First-principles data

compound & space group & functional & result \\
\hline
V4Co5Sb5 & I-4 & GGA-PBEsol & unit-cell volume (28 atoms) 461.3 Å³ \\
Ti4NiAg & P4/mmm & GGA-PBEsol & unit-cell volume 92.33 Å³; number of formula units Z 1 \\
CaCl2-type CaBr2 & Pnnm & r2SCAN+D4 & unit-cell volume 194.7 Å³; number of atoms in the cell 6; volume per atom 32.45 Å³ \\
Cu2GeMoO6 & P-1 & r²SCAN & unit-cell volume (Z = 4) 460.0 Å³ \\
HfIn2Sn & I-4m2 & r²SCAN & unit-cell volume (8 atoms) 179.3 Å³ \\
Ge2Sb2Se2TeS2 & Cm & LDA & unit-cell volume 446.4 Å³; number of atoms in the cell 18 \\
Ba5Se4Te & I4/m & LDA & unit-cell volume 706.9 Å³; number of formula units Z 2; volume per atom 35.35 Å³ \\
ordered Sn0.25Si0.75C & P3m1 & GGA-PBEsol & unit-cell volume 93.57 Å³; number of atoms in the cell 8 \\